Calculated properties

PBEsol run on Pt4CuAl5 in P4/mmm finished: unit cell volume = 141.5 Å³, number of formula units Z = 1, volume per atom = 14.15 Å³